First-principles data

GFN1-xTB (tight binding) gives Sn (Ia-3) a volume of the unit cell of 479.5 Å³ and a number of atoms in the cell of 16.

r2SCAN gives Cs2PdBr3Cl (Amm2) a unit cell volume of 579.5 Å³ and a number of formula units Z of 2.

r2SCAN+D3(BJ) gives GeAsSe (C2/m) a unit cell volume (Z = 4) of 298.4 Å³.

r2SCAN gives Cu6AlO8Cl (R-3m) a unit-cell volume (hexagonal axes) of 534.7 Å³, a number of atoms in the cell of 48 and a volume per atom of 11.14 Å³.